DFT results

| Crystal | Symmetry | Functional | Net moment [μB per atom] |
|---|---|---|---|
| YbPtBi | F-43m | r²SCAN+rVV10 | 0.00 |
| ReSrF6 | R-3 | r2SCAN | 0.00 |
| Co4RhTa | F-43m | PBEsol+SOC | 0.89 |
| Tl2Ag2US4 | C2/m | r2SCAN | 0.22 |
| TcTlCl4 | P-1 | r²SCAN+rVV10 | 0.00 |
| ReAg3Cl7 | Cm | r²SCAN+rVV10 | 0.00 |
| Ga4Co8Fe3Mn | R-3m | r2SCAN | 1.26 |
| Ca3BN3 | P4/mmm | HSE06 | 0.00 |